Calculated properties

Crystal & Space group & Theory & Remark & ΔE_mix vs. R-3m Sb2STe2 and R-3m Sb2SSe2 [meV per atom] \\
\hline
Sb4S2Te3Se & Pm & TPSSh & doubtful: it includes the strain energy of another functional's geometry & -0.042 \\